{"formula": "HfNF", "sg": "R-3m", "xc": "GGA-PBEsol", "cell volume (hexagonal axes) [Å³]": 205.5, "number of atoms in the cell": 18, "volume per atom [Å³]": 11.42}
{"formula": "thallous tungstate (Tl2WO4)", "sg": "C2", "xc": "r²SCAN", "cell volume [Å³]": 552.2, "number of atoms in the cell": 28}
{"formula": "KCaBi", "sg": "Pnma", "xc": "r2SCAN+rVV10", "cell volume [Å³]": 446.6, "number of atoms in the cell": 12}
{"formula": "Ti6SnSb", "sg": "Pm-3", "xc": "r²SCAN", "cell volume (8 atoms) [Å³]": 144.7, "volume per atom [Å³]": 18.09}